First-principles data

A Cl dopant on an O site in trigonal HfMo₂O₈ (space group P3̄1c, no. 163) (12i site at (0.05, 0.36, 0.8)) was studied in r2SCAN+rVV10 with HSE06 band edges (remark: further charges may be stable), where its emission width at 300 K (hole capture at charge 0) equals 0.71 eV.
Ba2Mg12Si7 (space group P-3) was studied in r²SCAN, where its field gradient Vzz (Ba) equals -5.84 ×10²¹ V/m², its field gradient's asymmetry (Ba) equals 0.00, its quadrupole coupling size (Ba) equals 33.3 MHz and its highest NQR line (Ba) equals 16.6 MHz.
Within BEEF-vdW, PtFe₆Ni₇ (space group P4/mmm, no. 123) (at p = 1.5 GPa) is found to have a spin polarisation near the Fermi level of -49.99 % and a largest spin moment on one atom of 2.694 μB.
TaNb₂Ti₂Mo (space group Cmmm, no. 65) was studied in GGA-PBEsol, where its density of states within about 0.2 eV of the Fermi level equals 1.487 states/eV per atom, its shear modulus (Hill average) equals 45.17 GPa, its Young's modulus (Hill average) equals 124.5 GPa, its Poisson's ratio (Hill average) equals 0.378, its longitudinal speed of sound in a polycrystal equals 4.992 km/s and its transverse speed of sound in a polycrystal equals 2.215 km/s.
Within r2SCAN with spin–orbit coupling, n-type carriers in 2H-AgInO₂ (space group P6₃/mmc, no. 194) (remark: The undoped crystal's own electrons and holes change the coefficient by 10 μV/K or more up to 10¹⁹ per cm³ at 900 K, and the second set's often at heavier doping and lower temperature too. Those values hang on the gap, and on giving electrons and holes the same relaxation time. r2SCAN usually makes a gap too narrow. HSE06 gives these bands a gap of 1.64 eV) is found to have a Seebeck coefficient at 300 K (doping 1e+18 per cm³) of -350 μV/K, a Seebeck coefficient at 300 K (doping 1e+19 per cm³) of -165 μV/K and a Seebeck coefficient at 300 K (doping 1e+20 per cm³) of -48 μV/K.
Within PBEsol with spin–orbit coupling, YScAu4 (space group P4/mmm) is found to have an electron phonon coupling lambda of 0.19, a three lowest branches share of lambda of 27 %, a superconducting temperature of 0.00 K, a superconducting temperature anisotropic of 0.00 K, a Sommerfeld coefficient with phonon enhancement of 5.9 mJ/(K² mol of formula units) and a states of both spins at Fermi level of 0.35 per eV per atom.
Within r2SCAN+rVV10, C₁₄H₁₂BrN₅O₂ (space group P1̄, no. 2) is found to have an electrons per atom (filled shells, C 2p) of 2.5, a band centre from the valence band top (filled shells, C 2p) of -5.68 eV, an electrons per atom (filled shells, H 1s) of 0.6, a band centre from the valence band top (filled shells, H 1s) of -6.54 eV, an electrons per atom (filled shells, O 2p) of 4.7 and a band centre from the valence band top (filled shells, O 2p) of -3.38 eV.
Within r²SCAN, SmCoAsO (space group P4/nmm, no. 129) (remark: 4f moments left out) is found to have a log moment slope with log volume of 0.46 and a hydrostatic bulk modulus of 104 GPa.
Within r²SCAN, FeSi₄As₄ (space group P1, no. 1) is found to have a strongest Raman line of 341 cm-1, a strongest Raman line percent of area of 13, a strongest Raman line efficiency of 3400 ×10⁻⁹ per cm per sr, a total Raman efficiency of 26000 ×10⁻⁹ per cm per sr and a mean electronic permittivity of 16.12.
Within r²SCAN, Ca₂Rh₄Sn₃Sb (space group P4̄m2, no. 115) is found to have a unscreened plasma energy of free electrons of 3.64 eV, a least unscreened plasma energy over polarisations of 2.72 eV, a lowest plasmon of 13.82 eV, a plasmonic quality −ε1/ε2 at 633 nm of 0.68, a sunlight absorbed by an opaque piece of 39 % and a daylight through a 10 nm film of 40 %.
Within r2SCAN+U, MgCr₂Sb₂(PO₄)₄ (space group P1̄, no. 2) is found to have a quadrupole coupling size (Cr) of 10.4 MHz, a highest NQR line (Cr) of 5.91 MHz, a field gradient Vzz (Sb) of -23.7 ×10²¹ V/m², a field gradient's asymmetry (Sb) of 0.27, a quadrupole coupling size (Sb) of 311 MHz and a highest NQR line (Sb) of 91.9 MHz.
Valence-band holes in alpha-Ti₃AlC₂ was studied in HSE06 with spin–orbit coupling, where its Seebeck coefficient at 600 K (doping 1e+18 per cm³) equals 10 μV/K, its Seebeck coefficient at 600 K (doping 1e+19 per cm³) equals 10 μV/K, its Seebeck coefficient at 600 K (doping 1e+20 per cm³) equals 11 μV/K and its Seebeck coefficient at 600 K (doping 1e+21 per cm³) equals 14 μV/K.
Within r2SCAN+D3(BJ), the (101) surface of Rb4SSe (space group P4/mmm) (4.5 Å film) is found to have a surface energy of 0.22 J/m².
A neutral vacancy on the Mo sublattice (next to 12 Al) in Mo₂CuAl₉ (space group P312, no. 149) (periodic cell with 36 atoms) was studied in HSE12, where its density of states within about 0.4 eV of the Fermi level equals 0.315 states/eV per atom.
Within AM05, Ag₂Zn₃Ga₂ (space group C2/m, no. 12) is found to have a theoretical band gap of 0.00 eV.
Within LDA, ordered KSbS₀.₅Se₁.₅ (space group P1, no. 1) is found to have a mean electron effective mass of 0.30 electron masses.
Ba₈Ir₂Au (space group C2/m, no. 12) was studied in r²SCAN, where its electrons per atom (filled shells, Ba 5p) equals 6.0, its band centre from the Fermi level (filled shells, Ba 5p) equals -14.25 eV, its electrons per atom (filled shells, Ir 5d) equals 8.9, its band centre from the Fermi level (filled shells, Ir 5d) equals -1.81 eV, its electrons per atom (filled shells, Au 5d) equals 9.9 and its band centre from the Fermi level (filled shells, Au 5d) equals -4.61 eV.
Within r²SCAN, Ba₂Ag₂Au₁₅ (space group R3̄m, no. 166) is found to have an absorption of a small sphere in water (400 to 700 nm) of 29 μm²/μm³ and an absorption of a small sphere in water (700 to 1350 nm) of 4.3 μm²/μm³.
Within r2SCAN+U, CoTiTeO₆ (space group P3̄1c, no. 163) (evaluated at temperature T = 600 K) is found to have a median free path (heat carriers) of 12 nm, a median speed (heat carriers) of 3.3 km/s and a median lifetime (heat carriers) of 3.6 ps.
Within the RPA on formation and cohesion (on r2SCAN's orbitals), TiPt₂ (space group Immm, no. 71) is found to have a cohesive energy by the RPA of 6.16 eV per atom.
Within r²SCAN, HfZr3Au2 (space group P4mm) is found to have a unscreened plasma energy of free electrons of 3.55 eV, a least unscreened plasma energy over polarisations of 3.19 eV, a lowest plasmon of 13.33 eV, a sunlight absorbed by an opaque piece of 42 %, a daylight through a 10 nm film of 20 % and a width of hyperbolic range of 0.00 eV.
Within HISS, the (110) MgTaRuIr surface (space group F4̄3m, no. 216) (thickness t = 15.4 Å) is found to have a work function of 4.44 eV.
Within r2SCAN+rVV10, SbSe (space group C2/m, no. 12) is found to have a states at the Fermi level per eV per atom of its element (Sb 5s) of 0.011, a states at the Fermi level per eV per atom of its element (Sb 5p) of 0.070 and a states at the Fermi level per eV per atom of its element (Se 4p) of 0.057.
Within HSE, Ba₂Cu₂FeO₆ (space group R3̄m, no. 166) is found to have a theoretical gap of one spin of 3.80 eV.